Calculated properties

We ran r²SCAN on the AuSn intermetallic and found that its ΔV/V on formation from the elements is 2.07 %, its formation enthalpy is -37.20 kJ/mol and its energy relative to competing phases is -12.40 kJ/mol.
When HfZrMnIr (F-43m) is calculated with r²SCAN, the E_above_hull is 94 meV atom⁻¹, the cohesive energy is 6.15 eV/atom, the DOS at EF is 0.19 per eV per atom, the γ_band is 1.76 mJ/(mol K²), the mass density is 12.83 g/cc and the formation enthalpy with spin-orbit coupling is -0.554 eV/atom.